Computed values

DFT-r2SCAN run on alpha-Mn-type Hf5Re24 finished: energy above the ground-state hull = 0.0 meV/atom, E_coh = 7.63 eV atom⁻¹, DOS at E_F = 0.78 per eV per atom, bare linear specific-heat coefficient γ_b = 53.4 mJ/(mol K²), crystal density = 19.42 g/cm^3, E_form (SOC) = -0.288 eV atom⁻¹
PBEsol+DMFT run on hexagonal niobium diboride (NbB2), (10-10) plane strained biaxially by +1.6% finished: electronic specific heat coefficient C_el/T = 2.784 mJ/(mol K²); vs expt.: unstrained NbB2 (P6/mmm): Sommerfeld coefficient 2.361 mJ/(mol K²)
DFT-r2SCAN run on Mg2GaPN4 (space group Pmn21) finished: S_vib at 50 K = 2.4 J/(mol K), S_vib at 100 K = 16.0 J/(mol K), S_vib at 200 K = 58.4 J/(mol K), S_vib at 298 K = 101.6 J/(mol K), S_vib at 600 K = 209.6 J/(mol K), S_vib at 1000 K = 303.2 J/(mol K)
PBEsol+DMFT run on Co2CuAl2 (space group Cm) finished: electronic specific heat coefficient C_el/T = 18.795 mJ/(mol K²)
DFT-r2SCAN run on Co3IrSi2 (space group Pmc21) finished: energy above the ground-state hull = 39 meV/atom, E_coh = 5.47 eV atom⁻¹, DOS at E_F = 0.50 per eV per atom, bare linear specific-heat coefficient γ_b = 7.02 mJ/(mol K²), crystal density = 10.29 g/cm^3, E_form (SOC) = -0.359 eV atom⁻¹
PBEsol+DMFT run on V4N (space group Pm-3m), -1% biaxial strain in the (110) plane finished: electronic specific heat coefficient C_el/T = 21.320 mJ/(mol K²)
DFT-r2SCAN run on Mg2Ir5B2As (space group P4/mbm) finished: energy above the ground-state hull = 22 meV/atom, E_coh = 5.89 eV atom⁻¹, DOS at E_F = 0.27 per eV per atom, bare linear specific-heat coefficient γ_b = 6.3 mJ/(mol K²), crystal density = 14.05 g/cm^3, E_form (SOC) = -0.436 eV atom⁻¹
PBEsol+DMFT run on ordered CoAl1.5Ga0.5 (space group Pn-3m) finished: electronic specific heat coefficient C_el/T = 6.336 mJ/(mol K²)